Cu2B2Se3S (space group C2) | r²SCAN + SOC | intrinsic S at 900 K -274 μV/K
RbBiSiS4 (space group P21/c) | r²SCAN + SOC | Seebeck coefficient along the maximum-conductivity direction at zero doping and T = 900 K -146 μV/K | zero-doping Seebeck coefficient at 900 K in the second most conductive principal direction -867 μV/K | S (undoped, third-best conducting axis, 900 K) 759 μV/K